Within AM05, Al2PAs (space group Cm) is found to have a conventional cell volume of 352.0 Å³ and a number of formula units Z of 4.
SrNdV<sub>2</sub>O<sub>5</sub> (space group P4/mmm) was studied in DFT (PBEsol), where its conventional cell volume equals 106.0 Å³ and its number of atoms in the cell equals 9.
Within DFT (r2SCAN), PbZr(PO<sub>4</sub>)<sub>2</sub> (space group C2/m) is found to have a conventional cell volume of 341.0 Å³, a number of atoms in the cell of 24 and a volume per atom of 14.21 Å³.
Within DFT (PBE), β-tin Si is found to have a conventional cell volume of 60.94 Å³ and a number of atoms in the cell of 4.
Ni<sub>3</sub>Co<sub>2</sub>O<sub>6</sub> (space group C2/m) was studied in r2SCAN+U, where its conventional cell volume equals 204.4 Å³, its number of atoms in the cell equals 22 and its volume per atom equals 9.290 Å³.
Within DFT (r2SCAN), Zr2(CN2)N2 (space group P63/mmc) is found to have a conventional cell volume of 176.0 Å³, a number of atoms in the cell of 14 and a volume per atom of 12.57 Å³.
BAl<sub>3</sub>N<sub>2</sub>As<sub>2</sub> (space group P3m1) was studied in HISS, where its conventional cell volume equals 115.6 Å³ and its number of formula units Z equals 1.
TaHfInC (space group P-6m2) was studied in hybrid DFT (HSE06), where its conventional cell volume equals 130.8 Å³ and its number of atoms in the cell equals 8.